Computed values

formula  space group  functional  result
hexagonal CuZn2Al6  P-62m  MACE-MPA-0 (machine-learned potential)  unit cell volume (9 atoms) 140.8 Å³
orthorhombic Mg2Ir2Li3Zn  C222  r2SCAN  unit cell volume 227.9 Å³; number of atoms in the cell 16; volume per atom 14.24 Å³